Calculated properties

formula & symmetry & method & unit cell volume (16 atoms) [Å³] & volume per atom [Å³] \\
\hline
NbFeCoSi & F-43m & r2SCAN+rVV10 & 197.6 & 12.35 \\